When Be7Te5Se2 in P21, no. 4 is calculated with HSE06, the magnetic moment is 0.00 μB per formula unit.
We ran r2SCAN+rVV10 on K3UTe4 in P2/c, no. 13 and found that its total spin moment is 0.00 μB/formula unit.
When ScSbO4 in Pnc2, no. 30 is calculated with r2SCAN, the total spin moment per formula unit is 0.00 μB.
We ran r2SCAN on LiCaBiN2 in Pmmm, no. 47 and found that its total magnetic moment is 0.00 μB/formula unit.
When HfW24O50 in P3, no. 143 is calculated with r2SCAN+U, the M_tot is 0.00 μB per formula unit.
We ran r2SCAN+rVV10 on Y2MnRu2 in Immm, no. 71 (remark: other calculations of this phase find no net moment) and found that its total spin moment per formula unit is 3.40 μB.
We ran r2SCAN on GaSbF8 in C2/m, no. 12 and found that its magnetic moment is 0.00 μB/formula unit.
When Ni3TeO6 in R3, no. 146 is calculated with r2SCAN (remark: the magnetic order is undecided), the total magnetic moment per formula unit is 0.00 μ_B.
When CrVF6Cl2 in Fm-3m is calculated with PBE (remark: another spin order may be lower), the magnetic moment per formula unit is 3.0 μB.
When Zr2FeHg in P4/mmm, no. 123 is calculated with r2SCAN, the magnetic moment is 0.46 μB per formula unit.
When RuSbO4 in P2/c, no. 13 is calculated with r2SCAN, the total magnetic moment is 0.00 μB per formula unit.
We ran HSE06+D3 on ScSb in F-43m, no. 216 and found that its total spin moment is 0.00 μB/formula unit.
When MgCrO2 in P4/mmm, no. 123 is calculated with PBEsol (remark: not the ground state), the total magnetic moment is 3.67 μB/formula unit.
When Na2CdF4 in I-42d, no. 122 is calculated with r2SCAN, the net moment is 0.00 μB/formula unit.
When Y7B in Cmcm, no. 63 is calculated with r2SCAN (remark: the magnetic order is undecided), the magnetic moment is 4.2 μB/formula unit.
When MoTeO6 in R-3 is calculated with r2SCAN+U, the magnetic moment per formula unit is 0.00 μB.
We ran r2SCAN on RbBeSb in P213, no. 198 and found that its total magnetic moment per formula unit is 0.00 μB.
We ran r2SCAN+rVV10 on K2YPuSe4 in P2/m, no. 10 and found that its magnetic moment is 5.00 μB per formula unit.
When Cu2MnTiS4 in I-42m, no. 121 is calculated with PBE (remark: not the ground state), the M_tot is 4.99 μB per formula unit.
When Hf2CrN3 in P-3m1, no. 164 is calculated with r2SCAN+rVV10 (remark: not the ground state), the total magnetic moment per formula unit is 2.16 μ_B.
When K3Fe2F9 in P-62c, no. 190 is calculated with PBE+U (remark: another spin order may be lower), the total spin moment is 10.00 μB per formula unit.
When KTlWO4 in P-1, no. 2 is calculated with r2SCAN, the magnetic moment is 0.00 μB per formula unit.
We ran r2SCAN+rVV10 on Na3ScBr6 in C2, no. 5 and found that its magnetic moment per formula unit is 0.00 μB.
When FeNi5 in P-3m1, no. 164 is calculated with PBE (remark: another spin order may be lower), the total spin moment per formula unit is 5.68 μB.